Cu2MgSiSe2S2 [Fmm2], Va_S | r2SCAN with HSE06 band edges | zero-phonon line for electron capture in charge state +2: 1.44 eV | lattice reorganization energy λ (e⁻ capture, initial q = +2): 0.28 eV | mean phonon energy ħω for electron capture at q = +2: 32 meV | lower bound on the Huang–Rhys factor S for electron capture in charge state +2: 8.6 | classical electron capture barrier ΔEb (initial charge +2): 1.23 eV | PL peak position for radiative electron capture by the +2 charge state: 1.16 eV
titanite-type CaAlSiO4F, S_F | r2SCAN with HSE06 band edges (remark: further charges may be stable) | zero-phonon line for electron capture in charge state 0: 4.36 eV | lattice reorganization energy λ (e⁻ capture, initial q = 0): 1.61 eV | mean phonon energy ħω for electron capture at q = 0: 61 meV | PL peak position for radiative electron capture by the 0 charge state: 2.75 eV | emission FWHM at 300 K for electron capture in charge state 0: 0.81 eV
HgCd3Cl8 [R-3m], Li_Cd | r2SCAN+rVV10 with HSE06 band edges (remark: further charges may be stable) | zero-phonon line for electron capture in charge state 0: 2.56 eV | lattice reorganization energy λ (e⁻ capture, initial q = 0): 1.62 eV | mean phonon energy ħω for electron capture at q = 0: 26 meV | lower bound on the Huang–Rhys factor S for electron capture in charge state 0: 62.8 | classical electron capture barrier ΔEb (initial charge 0): 0.14 eV | PL peak position for radiative electron capture by the 0 charge state: 0.94 eV
LiTa3O8 [C2/c], Cl on O's site, site 8f at 0.15 0.05 0.06 | r2SCAN with HSE06 band edges | ZPL energy for hole capture by the 0 charge state: 4.53 eV | relaxation energy for hole capture in charge state 0: 0.73 eV | mean phonon energy ħω for hole capture at q = 0: 80 meV | lower bound on the Huang–Rhys factor S for hole capture in charge state 0: 9.0 | classical activation energy for non-radiative capture of a hole by the defect with charge 0: 4.99 eV | luminescence peak if a centre of charge 0 captures a hole radiatively: 3.81 eV
Mg2CdS3 [Fdd2], Cd on S's site, site 16b at 0.0 0.25 0.37 | r2SCAN with HSE06 band edges (remark: further charges may be stable) | ZPL energy for hole capture by the +1 charge state: 2.30 eV | relaxation energy for hole capture in charge state +1: 0.75 eV | mean phonon energy ħω for hole capture at q = +1: 25 meV | lower bound on the Huang–Rhys factor S for hole capture in charge state +1: 30.6 | classical activation energy for non-radiative capture of a hole by the defect with charge +1: 0.81 eV | luminescence peak if a centre of charge +1 captures a hole radiatively: 1.55 eV
CdZnTe2 [Cm], Te on Zn's site, site 2a at 0.49 0 0.49 | r2SCAN+rVV10 with HSE06 band edges | ZPL energy for hole capture by the -1 charge state: 1.14 eV | relaxation energy for hole capture in charge state -1: 0.63 eV | mean phonon energy ħω for hole capture at q = -1: 8 meV | lower bound on the Huang–Rhys factor S for hole capture in charge state -1: 76.8 | classical activation energy for non-radiative capture of a hole by the defect with charge -1: 0.10 eV | luminescence peak if a centre of charge -1 captures a hole radiatively: 0.51 eV
aluminum antimonide [F-43m], N_Sb | r2SCAN+rVV10 with HSE06 band edges | ZPL energy for hole capture by the -1 charge state: 1.24 eV | relaxation energy for hole capture in charge state -1: 0.09 eV | luminescence peak if a centre of charge -1 captures a hole radiatively: 1.15 eV | PL FWHM (300 K, hole capture, initial charge -1): 0.16 eV
sinoite (disilicon dinitride oxide), O_N | r2SCAN with HSE06 band edges (remark: further charges may be stable) | ZPL energy for hole capture by the -1 charge state: 4.55 eV | relaxation energy for hole capture in charge state -1: 1.32 eV | mean phonon energy ħω for hole capture at q = -1: 75 meV | lower bound on the Huang–Rhys factor S for hole capture in charge state -1: 17.7 | classical activation energy for non-radiative capture of a hole by the defect with charge -1: 1.96 eV | luminescence peak if a centre of charge -1 captures a hole radiatively: 3.22 eV
ZrSnS3 [Pnma], Zr_i | r2SCAN+rVV10 with HSE06 band edges (remark: further charges may be stable) | zero-phonon line for electron capture in charge state +4: 0.86 eV | lattice reorganization energy λ (e⁻ capture, initial q = +4): 0.31 eV | mean phonon energy ħω for electron capture at q = +4: 25 meV | lower bound on the Huang–Rhys factor S for electron capture in charge state +4: 12.7 | classical electron capture barrier ΔEb (initial charge +4): 0.24 eV | PL peak position for radiative electron capture by the +4 charge state: 0.55 eV
4H-SiC [P63mc], Er on C's site, site 2a at 0 0 0.19 | r2SCAN with HSE06 band edges (remark: further charges may be stable) | ZPL energy for hole capture by the -1 charge state: 2.58 eV | relaxation energy for hole capture in charge state -1: 0.32 eV | mean phonon energy ħω for hole capture at q = -1: 66 meV | classical activation energy for non-radiative capture of a hole by the defect with charge -1: 4.04 eV | luminescence peak if a centre of charge -1 captures a hole radiatively: 2.26 eV | PL FWHM (300 K, hole capture, initial charge -1): 0.37 eV
K7BaY2B15O30 [R32], Va_O, site 18f at 0.01 0.82 0.08 | r2SCAN with HSE06 band edges (remark: further charges may be stable) | ZPL energy for hole capture by the +1 charge state: 3.31 eV | relaxation energy for hole capture in charge state +1: 2.93 eV | mean phonon energy ħω for hole capture at q = +1: 72 meV | classical activation energy for non-radiative capture of a hole by the defect with charge +1: 0.01 eV
Ag2CdSnSe3S [Cm], Va_S | r2SCAN+rVV10 with HSE06 band edges (remark: further charges may be stable) | ZPL energy for hole capture by the +1 charge state: 0.50 eV | relaxation energy for hole capture in charge state +1: 0.17 eV | mean phonon energy ħω for hole capture at q = +1: 14 meV | lower bound on the Huang–Rhys factor S for hole capture in charge state +1: 12.2 | classical activation energy for non-radiative capture of a hole by the defect with charge +1: 0.16 eV | luminescence peak if a centre of charge +1 captures a hole radiatively: 0.33 eV
wurtzite gallium nitride, Sb_Ga | HSE (remark: further charges may be stable) | ZPL energy for hole capture by the +1 charge state: 2.69 eV | relaxation energy for hole capture in charge state +1: 0.75 eV | mean phonon energy ħω for hole capture at q = +1: 77 meV | lower bound on the Huang–Rhys factor S for hole capture in charge state +1: 9.8 | classical activation energy for non-radiative capture of a hole by the defect with charge +1: 1.24 eV | luminescence peak if a centre of charge +1 captures a hole radiatively: 1.93 eV
octalithium plumbate [R-3], F_O | r2SCAN with HSE06 band edges | ZPL energy for hole capture by the 0 charge state: 3.21 eV | mean phonon energy ħω for hole capture at q = 0: 63 meV
MgZnSe2 [Pmn2_1], Li_Zn | r2SCAN+rVV10 with HSE06 band edges (remark: further charges may be stable) | zero-phonon line for electron capture in charge state 0: 2.39 eV | lattice reorganization energy λ (e⁻ capture, initial q = 0): 0.52 eV | mean phonon energy ħω for electron capture at q = 0: 27 meV | lower bound on the Huang–Rhys factor S for electron capture in charge state 0: 19.4 | classical electron capture barrier ΔEb (initial charge 0): 1.68 eV | PL peak position for radiative electron capture by the 0 charge state: 1.87 eV
olivine-type Mg2SiS4 [Pnma], Si_Mg, site 4a at 0 0 0 | r2SCAN with HSE06 band edges | zero-phonon line for electron capture in charge state +1: 2.08 eV | lattice reorganization energy λ (e⁻ capture, initial q = +1): 0.68 eV | mean phonon energy ħω for electron capture at q = +1: 35 meV | lower bound on the Huang–Rhys factor S for electron capture in charge state +1: 19.3 | classical electron capture barrier ΔEb (initial charge +1): 0.71 eV | PL peak position for radiative electron capture by the +1 charge state: 1.39 eV
Na2BeSiO4 [P2_1/c], Pm_Na, site 4e at 0.0 0.21 0.11 | r2SCAN with HSE06 band edges (remark: further charges may be stable) | ZPL energy for hole capture by the +1 charge state: 5.36 eV | relaxation energy for hole capture in charge state +1: 1.23 eV | mean phonon energy ħω for hole capture at q = +1: 65 meV | lower bound on the Huang–Rhys factor S for hole capture in charge state +1: 18.8 | classical activation energy for non-radiative capture of a hole by the defect with charge +1: 3.48 eV | luminescence peak if a centre of charge +1 captures a hole radiatively: 4.13 eV
Ag4CdSi2S7 [Cc], Co_Cd | r2SCAN with HSE06 band edges (remark: further charges may be stable) | ZPL energy for hole capture by the -1 charge state: 1.85 eV | relaxation energy for hole capture in charge state -1: 0.29 eV | mean phonon energy ħω for hole capture at q = -1: 33 meV | lower bound on the Huang–Rhys factor S for hole capture in charge state -1: 8.8 | classical activation energy for non-radiative capture of a hole by the defect with charge -1: 2.06 eV | luminescence peak if a centre of charge -1 captures a hole radiatively: 1.56 eV
M'-yttrium tantalate, Cl_O, site 4g at 0.25 0.08 0.6 | r2SCAN with HSE06 band edges | ZPL energy for hole capture by the 0 charge state: 4.77 eV | relaxation energy for hole capture in charge state 0: 0.82 eV | mean phonon energy ħω for hole capture at q = 0: 73 meV | lower bound on the Huang–Rhys factor S for hole capture in charge state 0: 11.2 | classical activation energy for non-radiative capture of a hole by the defect with charge 0: 4.73 eV | luminescence peak if a centre of charge 0 captures a hole radiatively: 3.95 eV
Ba5P2O2 [Ima2], O vacancy, site 4a at 0 0 0.4 | r2SCAN+rVV10 with HSE06 band edges | zero-phonon line for electron capture in charge state +2: 1.37 eV | lattice reorganization energy λ (e⁻ capture, initial q = +2): 0.38 eV | mean phonon energy ħω for electron capture at q = +2: 30 meV | lower bound on the Huang–Rhys factor S for electron capture in charge state +2: 13.0 | classical electron capture barrier ΔEb (initial charge +2): 0.63 eV | PL peak position for radiative electron capture by the +2 charge state: 0.98 eV
calcite-type indium borate, In_i | r2SCAN with HSE06 band edges (remark: further charges may be stable) | ZPL energy for hole capture by the +2 charge state: 3.08 eV | relaxation energy for hole capture in charge state +2: 1.29 eV | mean phonon energy ħω for hole capture at q = +2: 59 meV | lower bound on the Huang–Rhys factor S for hole capture in charge state +2: 21.8 | classical activation energy for non-radiative capture of a hole by the defect with charge +2: 0.62 eV | luminescence peak if a centre of charge +2 captures a hole radiatively: 1.79 eV
YAl3N4 [Cm], Al_Y | r2SCAN with HSE06 band edges (remark: Its formation energy is below zero at every Fermi level, so either the crystal takes up this defect in bulk, or a competing phase that would limit it isn't listed) | zero-phonon line for electron capture in charge state +1: 3.20 eV | lattice reorganization energy λ (e⁻ capture, initial q = +1): 0.77 eV | mean phonon energy ħω for electron capture at q = +1: 69 meV | lower bound on the Huang–Rhys factor S for electron capture in charge state +1: 11.2 | classical electron capture barrier ΔEb (initial charge +1): 1.91 eV | PL peak position for radiative electron capture by the +1 charge state: 2.43 eV
Mg2InPN4 [Pmn21], Fe on Mg's site | r2SCAN with HSE06 band edges | ZPL energy for hole capture by the 0 charge state: 2.05 eV | relaxation energy for hole capture in charge state 0: 0.49 eV | mean phonon energy ħω for hole capture at q = 0: 79 meV | lower bound on the Huang–Rhys factor S for hole capture in charge state 0: 6.3 | classical activation energy for non-radiative capture of a hole by the defect with charge 0: 1.23 eV | luminescence peak if a centre of charge 0 captures a hole radiatively: 1.56 eV
perovskite YGaO3 [Pnma], Cr_Ga | r2SCAN with HSE06 band edges (remark: Its formation energy is below zero at every Fermi level, so either the crystal takes up this defect in bulk, or a competing phase that would limit it isn't listed) | zero-phonon line for electron capture in charge state +1: 3.75 eV | lattice reorganization energy λ (e⁻ capture, initial q = +1): 0.86 eV | mean phonon energy ħω for electron capture at q = +1: 79 meV | lower bound on the Huang–Rhys factor S for electron capture in charge state +1: 10.9 | classical electron capture barrier ΔEb (initial charge +1): 2.45 eV | PL peak position for radiative electron capture by the +1 charge state: 2.90 eV
stibioclaudetite (SbAsO3) [P2_1/c], Te_Sb | r2SCAN+rVV10 with HSE06 band edges | ZPL energy for hole capture by the -1 charge state: 2.75 eV | relaxation energy for hole capture in charge state -1: 0.94 eV | mean phonon energy ħω for hole capture at q = -1: 45 meV | lower bound on the Huang–Rhys factor S for hole capture in charge state -1: 20.9 | classical activation energy for non-radiative capture of a hole by the defect with charge -1: 0.86 eV | luminescence peak if a centre of charge -1 captures a hole radiatively: 1.80 eV
strontium aluminum fluoride [P2_1/c], O_F, site 4e at 0.37 0.01 0.78 | r2SCAN with HSE06 band edges | zero-phonon line for electron capture in charge state 0: 5.58 eV | lattice reorganization energy λ (e⁻ capture, initial q = 0): 2.17 eV | mean phonon energy ħω for electron capture at q = 0: 60 meV | lower bound on the Huang–Rhys factor S for electron capture in charge state 0: 35.9 | classical electron capture barrier ΔEb (initial charge 0): 1.34 eV | PL peak position for radiative electron capture by the 0 charge state: 3.41 eV
chekhovichite (Bi2Te2O5(TeO3)2), Va_Bi, site 4e at 0.14 0.12 0.08 | r2SCAN with HSE06 band edges | zero-phonon line for electron capture in charge state -1: 2.25 eV | lattice reorganization energy λ (e⁻ capture, initial q = -1): 1.98 eV | mean phonon energy ħω for electron capture at q = -1: 33 meV | classical electron capture barrier ΔEb (initial charge -1): 0.01 eV
Bi2TeO6 [P2_1/c], Te_Bi | r2SCAN with HSE06 band edges (remark: further charges may be stable) | ZPL energy for hole capture by the -1 charge state: 3.22 eV | relaxation energy for hole capture in charge state -1: 0.66 eV | mean phonon energy ħω for hole capture at q = -1: 67 meV | classical activation energy for non-radiative capture of a hole by the defect with charge -1: 2.46 eV | luminescence peak if a centre of charge -1 captures a hole radiatively: 2.56 eV | PL FWHM (300 K, hole capture, initial charge -1): 0.54 eV
titanium tetrafluoride [Pnma], Va_F, site 4c at 0.3 0.25 0.42 | r2SCAN+rVV10 with HSE06 band edges (remark: further charges may be stable) | ZPL energy for hole capture by the 0 charge state: 5.13 eV | relaxation energy for hole capture in charge state 0: 1.10 eV | mean phonon energy ħω for hole capture at q = 0: 79 meV | classical activation energy for non-radiative capture of a hole by the defect with charge 0: 3.69 eV | luminescence peak if a centre of charge 0 captures a hole radiatively: 4.03 eV | PL FWHM (300 K, hole capture, initial charge 0): 0.73 eV
BaInGaF6 [P3m1], O_F, site 3d at 0.83 0.17 0.47 | r2SCAN with HSE06 band edges | zero-phonon line for electron capture in charge state 0: 3.40 eV | lattice reorganization energy λ (e⁻ capture, initial q = 0): 1.77 eV | mean phonon energy ħω for electron capture at q = 0: 38 meV | lower bound on the Huang–Rhys factor S for electron capture in charge state 0: 46.8 | classical electron capture barrier ΔEb (initial charge 0): 0.38 eV | PL peak position for radiative electron capture by the 0 charge state: 1.63 eV
CaY2ZrO6 [R3], Y on Zr's site | r2SCAN with HSE06 band edges (remark: further charges may be stable) | zero-phonon line for electron capture in charge state 0: 5.03 eV | lattice reorganization energy λ (e⁻ capture, initial q = 0): 1.18 eV | mean phonon energy ħω for electron capture at q = 0: 53 meV | lower bound on the Huang–Rhys factor S for electron capture in charge state 0: 22.4 | classical electron capture barrier ΔEb (initial charge 0): 3.14 eV | PL peak position for radiative electron capture by the 0 charge state: 3.85 eV
Ruddlesden-Popper Sr2HfO4 [I4/mmm], F on O's site, site 4e at 0 0 0.16 | r2SCAN with HSE06 band edges (remark: The perfect crystal gains by a distortion that a defect or a carrier set off in another calculation, so it is probably unstable at 0 K, and these numbers are for the undistorted form) | ZPL energy for hole capture by the -1 charge state: 4.44 eV | relaxation energy for hole capture in charge state -1: 1.04 eV | mean phonon energy ħω for hole capture at q = -1: 42 meV | lower bound on the Huang–Rhys factor S for hole capture in charge state -1: 24.6 | luminescence peak if a centre of charge -1 captures a hole radiatively: 3.40 eV